First-principles data

Crystal & Space group & Theory & Orientation-averaged linear expansion coefficient α(300 K) [ppm/°C] & Average linear CTE (300–1000 K) [ppm/°C] & Direction-averaged linear thermal expansivity at 300 K from a full quasi-harmonic calculation [ppm/°C] & Mean Gruneisen coefficient γ(300 K) & Thermal pressure coefficient at 300 K [MPa/K] & Zero-point lattice expansion ΔV/V [% of volume] \\
\hline
Ca$_{2}$Mn$_{3}$O$_{8}$ & C2/m, #12 & r²SCAN+U & 6.6 & 8.3 & 6.8 & 1.05 & 2.7 & 0.82 \\